Simulation summary

trigonal W2GeSiO8 [P3m1] by DFT-PBEsol => unit-cell volume 263.5 Å³, number of formula units Z 1, volume per atom 21.96 Å³
CsLiCdSe2 [P2/c] by DFT-PBEsol (remark: doubtful: it relaxed to a cell whose proportions differ from the given one's by over 8%) => unit-cell volume (Z = 2) 277.2 Å³
orthorhombic InBr [Cmcm] by DFT-r2SCAN => unit-cell volume (8 atoms) 260.1 Å³
tetragonal AlPdMg5 [P4/mmm] by DFT-r2SCAN => unit-cell volume 141.8 Å³, number of atoms in the cell 7
orthorhombic TaV2Ge6 [C222] by DFT-r2SCAN => unit-cell volume (Z = 2) 270.2 Å³
Ni8As2P [C2/m] by HISS => unit-cell volume (Z = 2) 243.5 Å³
rhombohedral Al4CdP4S [R3m] by DFT-PBEsol => unit-cell volume (hexagonal axes, Z = 3) 633.7 Å³
CsYCdBr6 [P312] by r2SCAN+SOC => unit-cell volume 369.8 Å³, number of formula units Z 1
CaMgAu [Pnma] by DFT-r2SCAN => unit-cell volume (Z = 4) 282.1 Å³, volume per atom 23.51 Å³
tetragonal In4RhLa2Ge2 [I4/mmm] by MACE-MPA-0 (machine-learned potential) => unit-cell volume (Z = 2) 447.6 Å³
rhombohedral VNb3C2N2 [R-3m] by DFT-r2SCAN => unit-cell volume (hexagonal axes) 251.7 Å³, number of atoms in the cell 24
tetragonal Ni4ZrGe2 [P42/mnm] by DFT-r2SCAN => unit-cell volume (Z = 2) 184.4 Å³
rock-salt ScN by DFT-r2SCAN => unit-cell volume (Z = 4) 91.63 Å³
tetragonal Ga5PtSc [P4/mmm] by DFT-r2SCAN => unit-cell volume 120.8 Å³, number of atoms in the cell 7
SrNi2As2 [I4/mmm] by DFT-r2SCAN => unit-cell volume 182.5 Å³, number of atoms in the cell 10, volume per atom 18.25 Å³
Sn3Sb4 [P63/m] by DFT-r2SCAN => unit-cell volume (Z = 2) 559.6 Å³, volume per atom 39.97 Å³
tetragonal IrRuHfY [I4/mmm] by DFT-PBEsol => unit-cell volume 287.7 Å³, number of formula units Z 4
orthorhombic MoTi2Hf [Immm] by DFT-r2SCAN => unit-cell volume (Z = 2) 143.5 Å³
HfCrRuAl [F-43m] by DFT-r2SCAN => unit-cell volume (16 atoms) 247.4 Å³, volume per atom 15.47 Å³
monoclinic Pd8Cr2Mg [C2/m] by DFT-r2SCAN => unit-cell volume (Z = 2) 327.8 Å³
triclinic ScPt2CuO6 [P-1] by DFT-r2SCAN => unit-cell volume 224.6 Å³, number of formula units Z 2
tetragonal Al5CuHf [P4/mmm] by PET-OMat-S (machine-learned potential) => unit-cell volume (7 atoms) 117.6 Å³
ZnCd2HgSe4 [Pmm2] by PET-OMAD-S+D3(BJ) (machine-learned potential) => unit-cell volume 206.9 Å³, number of formula units Z 1, volume per atom 25.86 Å³
BaEr2PdO5 [Immm] by DFT-r2SCAN (remark: doubtful) => unit-cell volume 259.0 Å³, number of formula units Z 2